DFT results

Task: estimate the r²SCAN+rVV10 result for tetragonal Hf2Pd2SnSb (space group P-4m2, #115).
Answer: magnetic moment 0.00 μB per formula unit

Q: What does vdW-DF2 give for orthorhombic Mn2Co3Si (space group Cmmm, #65)?
A: The magnetic moment is 9.02 μB per formula unit.

Q: What does LDA give for cubic Co2FeGa (space group Fm-3m, #225)?
A: The magnetic moment is 4.87 μB per formula unit.

Task: estimate the r²SCAN result for monoclinic Pb2MnSn2O8 (space group P2_1/m, #11).
Answer: magnetic moment 0.00 μB per formula unit

Q: What does r²SCAN+rVV10 give for orthorhombic Bi4O4Se3 (space group Amm2, #38)?
A: The magnetic moment is 0.00 μB per formula unit.

Q: What does HSE give for monoclinic Lu2O2(SeO3) (space group P2_1/c, #14)?
A: The magnetic moment is 0.00 μB per formula unit.

Task: estimate the r²SCAN+U result for orthorhombic PtTiCl6 (space group Fdd2, #43).
Answer: magnetic moment 0.00 μB per formula unit

Task: estimate the r²SCAN result for orthorhombic EuPd2Ge (space group Pnma, #62).
Answer: magnetic moment 0.00 μB per formula unit